Simulation summary

BiLiBr4, two-dimensional (2D) nanosheet, both in-plane lattice constants changed by +1%
functional: GLLB-SC
CBM effective mass: 0.45 m_0

GaAuSrGe2 (space group I4mm)
functional: r2SCAN
calculated density: 7.70 g/cc
cohesive energy: 3.64 eV atom⁻¹
density of states at the Fermi energy: 0.31 per eV per atom